First-principles data

Calculations on C16H12BrN [C2] with r2SCAN+rVV10 yield a size of the Br NMR quadrupolar coupling C_Q of 554 MHz and a highest zero-field quadrupole resonance frequency of the Br nuclei of 277 MHz.
Calculations on Cd3 O4 Zn1 [Pmn21] (for T = 300 K) with r2SCAN yield a percentage ratio of third-order to harmonic forces under classical thermal sampling of 25, a percentage contribution of four-phonon processes to the scattering of heat-carrying phonons of 16 and a 100 × κ_C/(κ_P + κ_C) of 3.